r²SCAN gives Li3BaTcN3 (R-3) a cell volume V (hexagonal axes) of 613.9 Å³ and a number of atoms in the cell of 48. r2SCAN+rVV10 gives Cs2In3Br8 (C2/m) a cell volume V (26 atoms) of 920.9 Å³ and a volume per atom of 35.42 Å³. vdW-DF3-opt2 gives polar orthorhombic hafnium oxide (Pca21) a cell volume V of 132.8 Å³, a number of formula units Z of 4 and a volume per atom of 11.07 Å³. SevenNet-0 (machine-learned potential) gives CuAlSeS (Cc) a cell volume V (16 atoms) of 325.8 Å³. MACE-MPA-0 (machine-learned potential) gives La3TaO7 (C2221) a cell volume V of 681.4 Å³ and a number of formula units Z of 4. GGA-PBEsol gives Zn2Ge2P2SbAs (P1) a cell volume V of 177.7 Å³, a number of formula units Z of 1 and a volume per atom of 22.22 Å³. PET-OMat-S (machine-learned potential) gives LiAgCuTaTe4 (P222) a cell volume V of 255.1 Å³ and a number of atoms in the cell of 8. PET-OMat-S (machine-learned potential) predicts that InPS3 (Immm) has a cell volume V of 536.5 Å³, a number of atoms in the cell of 20 and a volume per atom of 26.82 Å³.